Simulation summary

[derived from G0W0@HSE06] BaCdS2 [No. 26], start: HSE06: G₀W₀ quasiparticle gap opening relative to HSE06 = 0.60 eV
[derived from G0W0@HSE06] ZnTe [No. 204], start: HSE06: G₀W₀ quasiparticle gap opening relative to HSE06 = 1.17 eV